DFT results

cubic Li4HF3 (Pm-3m) was studied in GGA-PBEsol (remark: without LO-TO splitting), where its maximum zone-center phonon frequency (no LO-TO splitting) equals 943 cm-1. Ni at the Cu position in monoclinic Sr4Cu2O7 (P21/c) was studied in r²SCAN with HSE06 band edges, where its unpaired electron number in the q = 0 state equals 1. monoclinic Pd2AgSb2 (C2/m) was studied in r²SCAN, where its DOS at EF equals 0.34 per eV per atom. the CaZrO3(001)/NiAl(110) interface was studied in r²SCAN+rVV10 (remark: this method failed a lab check: a work of adhesion's change between two substrates), where its work of separation (WoS) equals 1.40 J/m², its W_adh (upper limit 2 × metal surface energy) equals 1.40 J/m² and its contact angle θ equals 107 degrees. trigonal YAgTe2 (P3m1) was studied in SCAN+rVV10, where its mean atomic volume equals 30.9 A^3/atom. triclinic Au4GaSb (P-1) was studied in r²SCAN, where its C11 equals 98.5 GPa, its C12 equals 90.7 GPa, its C13 equals 85.4 GPa, its C22 equals 137 GPa, its C23 equals 101 GPa and its C33 equals 116 GPa. Within r²SCAN, monoclinic La2Ru2In (C2/c) is found to have a number of electrons in occupied 5d states per La atom of 2.1, a DOS-weighted average of E − EF over occupied La 5d states of -2.05 eV, a number of electrons in occupied 4f states per La atom of 0.3, a DOS-weighted average of E − EF over occupied La 4f states of -1.47 eV, a number of electrons in occupied 4d states per Ru atom of 7.4 and a DOS-weighted average of E − EF over occupied Ru 4d states of -1.85 eV. cubic ZrAuAl (F-43m) was studied in r²SCAN, where its reciprocal of the direction-averaged inverse hole effective mass equals 0.302 m₀, its modulus of rigidity (Hill average) equals 59.99 GPa, its Young's modulus (Voigt–Reuss–Hill average) equals 155.6 GPa, its elastic stiffness constant C11 equals 193.6 GPa and its elastic stiffness constant C12 equals 95.12 GPa. Within N12, SrAuSnPb (Amm2) (1 + 1 superlattice) (remark: doubtful: it relaxed to a cell whose proportions differ from the given one's by over 8%) is found to have a mean density of states in a window of roughly ±0.4 eV centred on EF of 0.421 states/eV per atom. tetragonal CsSn4Bi3 (P4/mmm) was studied in DFT-LDA, where its mean atomic volume equals 35.4 A^3/atom. Within HSE, Heusler MnCo2Si (Fm-3m) (-0.5% biaxial strain in the (001) plane) is found to have a minimum optical phonon frequency ω_min at the Γ point (imaginary modes negative) of 276.2 cm-1. R-3c InF3(01-12) on R-3m SnSb2Te4(0001) was studied in r²SCAN+rVV10, where its work of interfacial separation equals 0.0404 J/m², its shortest nearest-neighbor distance across the interface equals 2.90 angstrom and its potential step due to the interface dipole equals -0.261 eV. Within r²SCAN, Zr3Al5 (I4/mmm) is found to have an Im ε_inter at ħω = 0.5 eV of 43, an Im ε_inter at ħω = 0.75 eV of 26, an Im ε_inter at ħω = 1 eV of 22, an Im ε_inter at ħω = 1.25 eV of 25, an Im ε_inter at ħω = 1.5 eV of 29 and an Im ε_inter at ħω = 2 eV of 27. RaFeF6 (C2/m) was studied in r²SCAN+U shifted to the HSE06 gap, where its refractive index at 589 nm in a direction 33° from the a axis equals 1.83, its n(589 nm) at 46° from c equals 1.86 and its refractive index nb at 589 nm equals 1.88. trigonal AgHg2PaBr6 (P-3m1) was studied in r²SCAN+rVV10, where its valence-band hole effective mass within the ab plane equals 1.5 m₀ and its mh* along c equals 1.9 m₀. A sheet of HfS2 (R-3m) (2 layers) was studied in HSEsol, where its E_vac − E_CBM equals 5.09 eV. Within r²SCAN, tetragonal SrCu6Ge2 (P4/mmm) is found to have a mean Sr Bader volume of 17.8 Å³, a mean Cu Bader volume of 13.2 Å³ and a mean Ge Bader volume of 20.7 Å³. tetragonal Ba2SmCu3O6 (P4/mmm) was studied in r²SCAN+U, where its mean atoms-in-molecules (AIM) charge on Ba equals 1.54 e, its mean atoms-in-molecules (AIM) charge on Sm equals 2.19 e, its mean atoms-in-molecules (AIM) charge on Cu equals 0.86 e and its mean atoms-in-molecules (AIM) charge on O equals -1.31 e. the N-terminated MoN(11−20)/Co(0001) interface was studied in r²SCAN+rVV10 (remark: this method failed its lab check), where its work of separation (WoS) equals 2.29 J/m², its W_adh (upper limit 2 × metal surface energy) equals 2.29 J/m² and its contact angle θ equals 96 degrees. Within r²SCAN+rVV10, tetragonal AgInSiSe4 (I-4) is found to have a ΔHf of -0.52 eV/atom. monoclinic K3Ag2Zr4F23 (P21/c) was studied in r²SCAN, where its electron m* (∥ b) equals 38 m₀ and its electron effective mass at 11° from the normal to the bc plane equals 49 m₀. Within r²SCAN, the Nb 3d core level of NbRh (P4/mmm) (reference: niobium, in space group 229) is found to have a binding energy with respect to EF of 203.02 eV, a XPS binding energy shift of 0.72 eV, an initial-state core-level shift of 0.78 eV and a final-state part of the XPS binding energy shift of -0.06 eV. Within r²SCAN+rVV10, hexagonal CdGaAsO (P63mc) is found to have a mass density of 6.40 g cm⁻³, an E_compound − E_competing phases of 210 meV/atom, a cohesive energy (E_coh) of 3.39 eV/atom and a total density of states (TDOS) at EF of 0.03 per eV per atom. Pt9Cu3B5 (P-62m) was studied in r²SCAN + SOC (remark: The undoped crystal's own electrons and holes change the coefficient by 10 μV/K or more up to 10²¹ per cm³ at 300 K, up to 10²¹ at 600 K and up to 10²¹ at 900 K, and the second set's often at heavier doping and lower temperature too. Those values, of which some even have their sign reversed, hang on the overlap, and on giving electrons and holes the same relaxation time. r2SCAN can close a real gap. HSE06 gives these bands no gap), where its σ/τ (undoped, 300 K) equals 170 ×10¹⁸ per Ω m s, its σ/τ (undoped, 600 K) equals 180 ×10¹⁸ per Ω m s and its σ/τ (undoped, 900 K) equals 180 ×10¹⁸ per Ω m s. orthorhombic Ti3NiIr2ZnAl2 (Amm2) was studied in r²SCAN, where its ΔHf equals -0.77 eV/atom. The Cu interstitial in aragonite CaCO3 (Pnma) was studied in r²SCAN with HSE06 band edges (remark: further charges may be stable), where its unpaired electron number in the q = +2 state equals 1, its unpaired electron number in the q = +1 state equals 0.00 and its unpaired electron number in the q = -1 state equals 0.00. Within r²SCAN, the (0 1 0) surface of monoclinic Ba3Pt2O7 (Cc) (BaO termination above BaPt) is found to have a mean in-plane tensile surface stress of 0.7 N/m. Within r²SCAN, tetragonal Sr10InRu4O20 (I4/m) is found to have a Sr 4d partial density of states at the Fermi level per eV per Sr atom of 0.009, an In 5s partial density of states at the Fermi level per eV per In atom of 0.00, an In 5p partial density of states at the Fermi level per eV per In atom of 0.002, a Ru 4d partial density of states at the Fermi level per eV per Ru atom of 0.30 and an O 2p partial density of states at the Fermi level per eV per O atom of 0.026. Within DD-RSH-CAM, the H interstitial in tetragonal Cd4BeS5 (I-4) is found to have a (+/-) defect level above the top of the valence band of 2.54 eV and a (+/-) defect level below the bottom of the conduction band of 0.60 eV. Within r²SCAN, Sr3Mg2 (P4/mbm) is found to have a mean atomic volume of 42.7 A^3/atom. Within r²SCAN, orthorhombic Sc4Ni2C5 (Pmm2) is found to have a DOS at EF of 0.21 per eV per atom. Within r²SCAN, HgCd3Te4 (I-42m) (remark: signs depend on the cell's orientation) is found to have a second harmonic generation (SHG) coefficient d14 of -135 pm/V.